Simulation summary

1. Y2O2(O2) (C2/m): r²SCAN magnetization M 0.00 μB per atom
2. Hf2SnS3Se3 (P3m1), +1.5% equibiaxial strain in (0001): B3LYP+SOC calculated band gap 1.23 eV
3. C11H12N4 (P-1): r²SCAN+rVV10 ΔHf 0.02 eV/atom
4. Co2TiGa (Fm-3m): r²SCAN lattice parameter a 5.827 Å; vs measured: a = 5.848 Å (298 K)
5. V3(PO4)2 (P21/c): HSE06 highest magnetic moment on any atom 2.27 μ_B, Js 0.00 T, energy of the lowest non-ferromagnetic order relative to the ferromagnetic state -41 meV per magnetic atom
6. K3NaSi4 (P2_1/c): r²SCAN (remark: without LO-TO splitting) highest-frequency Γ mode without LO–TO splitting 497 cm-1
7. P-3m1 ZrTe2(0001) on C2/m MnPS3(001): r²SCAN+rVV10 (remark: this method failed a lab check: work of separation) work per unit area to separate the interface into two free surfaces 0.24 J/m2
8. BaCoWO6 (C2): r²SCAN+U abs(m_spin) on Co (SOC) 1.00 μ_B
9. Ba3B2N4 (Immm): r²SCAN energy above the convex hull 28 meV/atom, energy of cohesion 5.38 eV/atom, D_calc 4.77 g/cm³
10. Y4ZnSn3 (Pmm2): r²SCAN average volume per atom 26.8 Å³/atom
11. RbNaSeO3 (P-3m1): r²SCAN energy above the convex hull 2 meV/atom, energy of cohesion 3.72 eV/atom, D_calc 3.90 g/cm³
12. Ru0.733Rh0.267Al (Pm-3m), random solid solution: r²SCAN enthalpy of mixing -25.1 meV/atom, Ω (regular solution model) -0.257 eV per shared site, D_calc 8.07 g/cm³, relative excess volume V^E/V_Vegard -0.1 %
13. RbPSe6 (Pca2_1): revPBE+D3 ΔHf -0.32 eV/atom
14. Cs2AgAuS2 (P-6m2), P-6m2 order with 50% unlike pairs: GGA-PBEsol energy relative to the P-6m2 ordering with 0% unlike pairs 3.269 meV/atom
15. Y4PdGa3 (Imm2): LDA N(E) within ~0.2 eV of EF 0.803 states/eV per atom
16. rocksaline MgMoN2, (10-11)-oriented surface, Mg-terminated, with Mo beneath, from the bulk band edges: HSE06 surface ionization potential 3.33 eV
17. Zr3Ir (Cmcm): r²SCAN density of states at the Fermi level 1.11 per eV per atom
18. gillespite-type SrCrSi4O10, 300 K: r²SCAN+U CV 1.98 MJ/(m³ K)
19. Nb5As3 (Pnma): r²SCAN nearest-neighbour bond length d(Nb–As) 2.54 Å
20. WO3 (Fd-3m): r²SCAN B0 137 GPa; vs measured: WO3 (P21/c): bulk modulus = 27 GPa
21. CaMgNiH4 (P2_13): r²SCAN n-type DOS effective mass 8.7 m0, effective density of states in the conduction band at room temperature 6.4e+20 cm^-3, spacing of the two lowest CBs 0.00 eV, effective hole mass 1.9 m0, density of states effective mass of holes 10 m0, effective DOS Nv (T = 300 K) 8.1e+20 cm^-3
22. infinite-layer SrFeO2 (P4/mmm): r²SCAN+U and HSE06 centre of the most intense infrared absorption band 296 cm-1, highest infrared intensity among the vibrational modes 1373 km/mol, combined IR intensity of all vibrational modes 2665 km/mol, maximum polar LO phonon wavenumber 646 cm-1
23. crystalline Ru3Ti on top of Al2O3, with 7 interfacial O atoms per nm²: r²SCAN (remark: a learned potential made the glass) work function of the separated electrode 5.001 eV, unrelaxed Wad 2.363 J/m2
24. K4CdGa12Sb6P4 (I-43m), temperature: 900, bands: hse06, carriers: electrons, doping: 19: AMSET without the carriers' screening of phonons (r²SCAN's bands fitted to HSE06's, with spin-orbit coupling) μn at 900 K from AMSET 59 cm² V⁻¹ s⁻¹, electron mobility μe at 900 K along the second-highest-mobility axis (AMSET) 59 cm² V⁻¹ s⁻¹, ratio of POP to total scattering rate for electrons in the pristine crystal at T = 900 K 96 %, inverse electron lifetime due to polar phonons in the impurity-free crystal at 900 K 69.5 per ps, electron mobility at n = 10¹⁹ cm⁻³ and 900 K (AMSET) 51 cm² V⁻¹ s⁻¹, electrical conductivity at an electron concentration of 10¹⁹ cm⁻³ and 900 K (AMSET) 82 S/cm